compound & space group & case & functional & result \\
\hline
double perovskite NaNd$_{2}$IrO$_{6}$ & - & at T = 300 K & DFT (r2SCAN) & cubic-to-harmonic force ratio in percent at classical thermal displacements 17; % of heat-carrying phonon scattering from 4ph processes 5; percentage contribution of tunneling to thermal conductivity 10 \\
Nb$_{2}$TiN$_{3}$ & #71 & biaxially strained by +3% in the (100) plane, cell otherwise fixed & r2SCAN+D3(BJ) & D(E) averaged from about 0.2 eV below to about 0.2 eV above E$_{F}$ 0.438 states/eV per atom; strain energy per atom 40.18 meV per atom; mean in-plane stress σ$_{∥}$ (positive = tensile) 19.54 GPa \\
RuCuAl2 & P63mc & - & HSE12s & calculated band gap 0.0 eV \\
Mg5SSeTe3 & R3m & - & PET-MAD-S 1.6 (machine-learned potential) & bulk modulus 41 GPa \\